Crystal  Symmetry  Case  Method  Remark  Total magnetic moment per atom [μB per atom]
B18H16S2  P21/c  -  r2SCAN  -  0.00
Ac2Ni3O9  I23  -  r2SCAN  -  0.00
NaAlF4  Cmcm  -  r2SCAN  -  0.00
RbEu(SO4)2  C2/c  -  r2SCAN  -  0.50
MgTi3O6  Ia-3  -  r2SCAN  the magnetic order is undecided  0.18
NaPu4Br10  I4/m  -  r2SCAN+U  -  1.53
CaScBi  I4/mmm  -  r2SCAN+rVV10  -  0.26
Zr2Cr4Zn3N3  C2/c  -  r2SCAN  -  0.00
Ba2Ti2Si3O12  P213  -  r2SCAN  -  0.00
VS  Cm  on the lattice of NbS  HSE12s  -  1.00
Cs2SrNpO6  Fm-3m  -  r2SCAN  -  0.10
RbZr2SeS3  Cmcm  -  r2SCAN+rVV10  -  0.07
RuNi3Cu4  Cmm2  +3.38% shear, axes [010] and [100]  r2SCAN  -  0.35
TlFeF3  Cmmm  -  r2SCAN+U  -  0.00
NdZnAsO (100) surface  P4/nmm  8.0 Å thick  PBEsol  -  0.75
FeCuN  P4/nmm  at a pressure of 12 GPa  r2SCAN  -  1.14